compound, symmetry, method, average volume per atom [Å³/atom]
NbSiSb, P4/nmm, rev-vdW-DF2, 18.3